Q: What does DFT-r2SCAN give for W3B8 (space group Fmmm)?
A: The volume of the unit cell (Z = 4) is 397.3 Å³.

Task: estimate the DFT-PBEsol result for Ti3MoRh2 (space group P4/mmm).
Answer: cell volume (Z = 1) 88.28 Å³ and volume per atom 14.71 Å³

Task: estimate the r2SCAN+rVV10 result for Sc2SnSiSe6 (space group P-1).
Answer: volume of the conventional unit cell 537.2 Å³ and number of formula units Z 2

Task: estimate the DFT-r2SCAN result for Y2Cu2In (space group P4/mbm).
Answer: unit cell volume 210.8 Å³ and number of formula units Z 2

Q: What does DFT-r2SCAN give for Ag2SiS3 (space group Cc)?
A: The unit-cell volume (24 atoms) is 508.6 Å³.

Task: estimate the DFT-PBE result for Mn3Zn9Si (space group P6_3/mmc).
Answer: conventional cell volume (26 atoms) 374.7 Å³

Q: What does DFT-r2SCAN give for CsNa2SrPd6B2 (space group P6/mmm)?
A: The volume of the unit cell is 228.8 Å³ and the number of formula units Z is 1.

Q: What does DFT-PBEsol give for PuSn3 (space group Pm-3m) (remark: not the ground state)?
A: The volume of the conventional unit cell (Z = 1) is 96.88 Å³.